Computed values

1. ScZnAl2 (P4/mmm): r2SCAN meta-GGA superconducting temperature at other mu star (0.10) 0.00 K, superconducting temperature at other mu star (0.16) 0.00 K
2. MnRhP (Pnma): r2SCAN meta-GGA energy of formation -0.75 eV per atom
3. Mg₂CdS₃ (No. 43), lithium on the cadmium site, defect formation energy minimized over growth conditions: r2SCAN with HSE06 band edges formation energy with Fermi level at valence band top (charge +1) 0.73 eV, formation energy with Fermi level at valence band top (charge 0) 1.14 eV, formation energy with Fermi level at valence band top (charge -1) 2.18 eV
4. MnAu2F8 (P21/c): r2SCAN+U elastic constant (C11) 49.0 GPa, elastic constant (C12) 12.1 GPa, elastic constant (C13) 17.9 GPa, elastic constant (C22) 29.7 GPa, elastic constant (C23) 12.7 GPa, elastic constant (C33) 39.1 GPa